With DFT-r2SCAN, we obtain for PbSnF6 (space group R-3) a cell volume V (hexagonal axes, Z = 3) of 323.3 Å³ and a volume per atom of 13.47 Å³.
Calculations on MgBe2N2 (space group P-3m1) with DFT (LDA) yield a cell volume (Z = 1) of 36.85 Å³ and a volume per atom of 7.370 Å³.
With DFT-HSE06, we obtain for TlCu3S2 (space group P63/mmc) a unit cell volume (12 atoms) of 324.0 Å³.
With DFT-r2SCAN, we obtain for Co₇Er₃CaSi₇ (space group P4/nmm) a unit cell volume of 537.8 Å³ and a number of atoms in the cell of 36.